Q: What does PBEsol give for MgPt (P213)?
A: The conventional cell volume is 127.3 Å³ and the number of formula units Z is 4.

Q: What does optPBE-vdW give for CuFr5O2Te (P4/mmm)?
A: The volume of the conventional unit cell is 369.5 Å³, the number of atoms in the cell is 9 and the volume per atom is 41.05 Å³.

Q: What does r2SCAN give for N5Ta3 (Cmcm)?
A: The cell volume is 409.6 Å³ and the number of atoms in the cell is 32.

Q: What does BLYP give for Mo3Nb2 (C2/m)?
A: The unit-cell volume is 173.1 Å³, the number of formula units Z is 2 and the volume per atom is 17.31 Å³.

Task: estimate the WC result for half-Heusler NiSbSc.
Answer: unit cell volume (12 atoms) 221.0 Å³ and volume per atom 18.41 Å³

Task: estimate the rev-vdW-DF2 result for Hf3ZrS8 (R-3m).
Answer: volume of the unit cell (hexagonal axes) 816.0 Å³ and number of formula units Z 3

Task: estimate the PBEsol result for HgIn4SSb4 (R3m).
Answer: volume of the unit cell (hexagonal axes, Z = 3) 987.5 Å³

Task: estimate the rev-vdW-DF2 result for Ru2TaZr (P4/mmm).
Answer: unit cell volume 65.90 Å³ and number of atoms in the cell 4

Q: What does PBE give for scheelite LuNbO4 (I41/a)?
A: The cell volume is 294.0 Å³ and the number of formula units Z is 4.

Task: estimate the PBEsol result for NbPd4Pt (Cmmm).
Answer: volume of the unit cell (Z = 2) 179.5 Å³

Task: estimate the r2SCAN result for NaPSe2 (C2/m).
Answer: cell volume V (16 atoms) 424.1 Å³

Task: estimate the GFN1-xTB (tight binding) result for CGe2 (P-3m1).
Answer: unit-cell volume (Z = 2) 106.5 Å³ and volume per atom 17.75 Å³

Task: estimate the PBEsol result for InLi6Sn (P-6m2).
Answer: volume of the conventional unit cell 145.0 Å³ and number of formula units Z 1

Q: What does r2SCAN give for B3Ti7 (Pmn21)?
A: The unit cell volume (Z = 8) is 1065 Å³.

Q: What does r2SCAN give for Ba4CuPt2Sb4Zn (Imm2)?
A: The cell volume V is 722.2 Å³ and the number of atoms in the cell is 24.

Q: What does PET-MAD-S 1.6 (machine-learned potential) give for AgFPbTe (P4/nmm)?
A: The unit-cell volume is 182.3 Å³ and the number of formula units Z is 2.

Q: What does PBEsol give for PdRh2Ru (R-3m)?
A: The volume of the unit cell (hexagonal axes) is 164.5 Å³, the number of formula units Z is 3 and the volume per atom is 13.71 Å³.

Q: What does PBEsol give for MgTe (P42/mnm)?
A: The conventional cell volume (Z = 4) is 278.9 Å³ and the volume per atom is 34.87 Å³.

Task: estimate the r2SCAN result for CuPt4 (I4/m).
Answer: unit cell volume 146.3 Å³ and number of formula units Z 2

Task: estimate the r2SCAN result for AsAuO5Zr (C2/c).
Answer: unit-cell volume (32 atoms) 475.3 Å³

Q: What does r2SCAN give for GaGeRh2Y (P4/nmm)?
A: The conventional cell volume is 175.2 Å³ and the number of formula units Z is 2.

Task: estimate the PBE result for body-centered cubic K.
Answer: volume of the conventional unit cell (2 atoms) 143.7 Å³

Task: estimate the HISS result for Mg3STe2 (Imm2).
Answer: volume of the unit cell (Z = 2) 352.8 Å³

Task: estimate the r²SCAN+rVV10 result for F3In2 (C2/m).
Answer: volume of the unit cell 349.6 Å³, number of atoms in the cell 20 and volume per atom 17.48 Å³

Q: What does r2SCAN give for CaH2GeO4 (I-42d)?
A: The unit cell volume is 327.0 Å³ and the number of formula units Z is 4.

Task: estimate the r2SCAN result for LiMg2Rh (P63/mmc).
Answer: unit-cell volume (Z = 2) 138.2 Å³

Task: estimate the PET-MAD-S 1.6 (machine-learned potential) result for AgHf2Mo (P4/mmm).
Answer: unit cell volume 76.07 Å³ and number of formula units Z 1

Task: estimate the PBEsol result for Cd3PbS2Se2 (C2).
Answer: unit cell volume (16 atoms) 451.0 Å³ and volume per atom 28.18 Å³

Q: What does LDA give for BrF2NY2 (P-6m2)?
A: The cell volume is 199.2 Å³, the number of atoms in the cell is 12 and the volume per atom is 16.60 Å³.

Task: estimate the PBEsol result for Cu2Ni (I4/mmm).
Answer: volume of the conventional unit cell 65.62 Å³, number of atoms in the cell 6 and volume per atom 10.94 Å³

Q: What does WC give for NbP (F-43m)?
A: The cell volume V (Z = 4) is 169.8 Å³.

Q: What does PET-OMat-S (machine-learned potential) give for CNbTa (P3m1)?
A: The unit-cell volume (Z = 1) is 42.39 Å³.